{"formula": "Ta3NbV2N6", "sg": "P3", "xc": "DFT-PBE", "cell volume V [Å³]": 131.0, "number of formula units Z": 1, "volume per atom [Å³]": 10.91}
{"formula": "CdZn3Se4", "sg": "Pmm2", "xc": "DFT-PBEsol", "cell volume V (8 atoms) [Å³]": 189.4, "volume per atom [Å³]": 23.68}
{"formula": "Na2Mn2Fe(PO4)3", "sg": "C2", "xc": "r2SCAN+U", "cell volume V [Å³]": 899.2, "number of atoms in the cell": 80}
{"formula": "Ge2BiInTe5", "sg": "Cm", "xc": "DFT-r2SCAN", "cell volume V (Z = 2) [Å³]": 595.4, "volume per atom [Å³]": 33.08}